Computed values

crystal & space group & case & method & remark & result \\
\hline
4H-SiC & P63mc & Ga on Si's site next to a vacancy of Si & HSE06 & Ga_Si–v_Si(0) can rearrange into a lower defect; Ga_Si–v_Si can rearrange into a lower defect; v_Si can rearrange into a lower defect & complex binding energy ((Ga(Si)–V(Si))[0] from Ga(Si)[0] + V(Si)[0], positive = bound) 0.36 eV \\
Cs2K2HfSe4 & C222 & - & SCAN & - & E_f -1.42 eV per atom \\
ordered TiS₀.₅Se₁.₅ & - & nanosheet & r2SCAN & - & DOS near E_F (about ±0.2 eV) 0.209 states/eV per atom \\
Ag1 Ga5 Zn1 & C2/c & - & r2SCAN & - & ε″ (interband, 3 eV) 8.5; ε″ (interband, 5 eV) 2.2 \\